Calculated properties

crystal; space group; theory; result
C₄₅H₂₇EuO₆; P1; r²SCAN+rVV10; "Eu 5d electron count per atom (filled states) 1.0; Eu 5d-band center vs. EF (occupied states) -5.08 eV; Eu 4f electron count per atom (filled states) 6.4; Eu 4f-band center vs. EF (occupied states) -1.02 eV; H 1s electron count per atom (filled states) 0.7; H 1s-band center vs. EF (occupied states) -6.30 eV"
Y₂P; Pnma; r2SCAN; "P-site Vzz 2.46 ×10²¹ V/m²; η of the EFG at P 0.49"
Al₃AgY; I4mm; r2SCAN; "bare Drude plasma energy 3.94 eV; lowest principal unscreened plasma frequency 2.52 eV; lowest plasmon frequency 13.48 eV; plasmonic quality factor −ε1/ε2 at 633 nm 0.03; αs (opaque sample) 41 %; fraction of daylight transmitted by a 10-nm-thick film 18 %"
ZnInAlSeTe3; P1; HSE12; "transverse sound velocity vt of the polycrystalline aggregate 1.942 km/s; θD^el 204.8 K"
AlGaMnSe₄; I4̄; r²SCAN+rVV10; "Se-site Vzz -16.9 ×10²¹ V/m²; η of the EFG at Se 0.93"
TaMg₂N₃; C2/c; PBEsol; "transverse sound velocity vt of the polycrystalline aggregate 3.445 km/s; θD^el 497.3 K"
Al₂S₃ (aluminium sulphide); Cc; r2SCAN; "mean Bader charge on aluminum atoms 2.34 e; mean Bader charge on sulfur atoms -1.56 e"
CoFe₂Si; P4mm; r2SCAN; calculated energy gap 0.0 eV